First-principles data

r2SCAN+U predicts that MnZnCsF6 in Imma has a hole effective mass along the b axis of 4.1 m0, a hole effective mass along [001] of 12 m0 and an effective mass of holes in the a direction of 20 m0.
r2SCAN gives TaCu3TeSe3 in R3m an in-plane (ab) hole effective mass of 0.77 m0 and a hole effective mass along [001] of 0.61 m0.
r2SCAN gives KAgF4 (potassium tetrafluoroargentate) in I4/mcm an in-plane (ab) hole effective mass of 3.7 m0 and a hole effective mass along [001] of 14 m0.
r2SCAN+rVV10 gives Sr3Na2Br8 in C2/m a hole effective mass at 18° from the normal to the bc plane of 1.4 m0, a m_h* (18° from c) of 6.6 m0 and a hole effective mass along the b axis of 8.1 m0.
r2SCAN gives Sr3CdO4 in Cmmm a hole effective mass along the b axis of 0.76 m0, a hole effective mass along [001] of 3.0 m0 and an effective mass of holes in the a direction of 3.2 m0.
r2SCAN+rVV10 predicts that C8H8Br2N4O2Re in C2/c has an effective mass of holes in the [10−1] direction of 1.2 m0, a hole effective mass along the b axis of 8.1 m0 and a m_h at 28° to [100] of 37 m0.
r2SCAN+rVV10 gives SmNd2Rb3Te6 in C2/m a hole effective mass along the b axis of 0.39 m0, an effective mass of holes in the a direction of 0.39 m0 and an effective mass of holes along c* of 2.3 m0.
r2SCAN gives CsLiCeO3 in Cmcm a hole effective mass along [001] of 0.74 m0 and an effective mass of holes in the a direction of 5.2 m0.
r2SCAN+rVV10 predicts that K4ZrS4 in P-1 has a hole eff. mass (27° from [10−1]) of 5.4 m0, a hole eff. mass (11° from [111]) of 9.3 m0 and a hole eff. mass (25° from [1−11]) of 23 m0.
r2SCAN gives RbBe2(BO3)F2 (rubidium beryllium fluoroborate) in R32 an in-plane (ab) hole effective mass of 2.4 m0.
r2SCAN+rVV10 predicts that SnGa6Te10 in C2 has a hole effective mass along the b axis of 0.66 m0, a hole eff. mass (5° from ab-plane normal) of 1.2 m0 and a m_h at 5° to [100] of 5.5 m0.
r2SCAN gives Ga10Si2O19 in Cmc21 a hole effective mass along [001] of 10 m0 and an effective mass of holes in the a direction of 26 m0.